{"formula": "tetragonal HfO₂(001) covered by orthorhombic NdBO₃(101)", "xc": "r2SCAN+rVV10", "ideal work of separation [J m⁻²]": 1.70, "shortest nearest-neighbour distance across the interface [angstrom]": 1.54, "interface dipole Δ [eV]": -1.34}
{"formula": "Ti₂Ni₂AlSb", "sg": "#122", "case": "121Sb Mössbauer spectroscopy", "xc": "DFT-r2SCAN", "isomeric shift of Sb referred to InSb [mm/s]": 2.71, "Sb quadrupole coupling constant [mm/s]": -1.09, "electric field gradient Vzz at Sb [×10²¹ V/m²]": 2.48, "asymmetry parameter of the electric field gradient at Sb": 0.00}